DFT results

Crystal; Symmetry; Theory; DOS within ~0.2 eV of E_F [states/eV per atom]; Modulus of rigidity (Hill average) [GPa]; Young's modulus E in the Hill approximation [GPa]; Elastic constant C11 [GPa]; Elastic constant C12 [GPa]; Elastic constant C13 [GPa]
WMo2Pt; P4_2/mmc; GGA-PBEsol; 0.917; 103.2; 277.7; 558.5; 174.9; 168.4